Computed values

Compound, Symmetry, Case, Theory, Result
V4Ni2Rh3, C2/m, -, r²SCAN, distance between the nearest vanadium and rhodium atoms 2.51 Å; distance between the nearest vanadium and nickel atoms 2.56 Å
"LaCu2(10-10) [P6/mmm]/BaTiO3(210) [P4mm] interface, fit 2", -, -, r2SCAN+rVV10, shortest nearest-neighbor distance across the interface 2.44 Å; interface dipole potential -0.268 eV
AlCr2O5, Cmcm, (110) surface, RPBE, DFT-RPBE OH adsorption energy 0.23 eV
FSeTl3, #11, -, r2SCAN+rVV10, effective hole mass along a direction 19° from the a axis 0.26 m_0; m_h* along b 0.47 m_0; valence-band hole effective mass at an angle of 19° to the reciprocal axis c* 0.69 m_0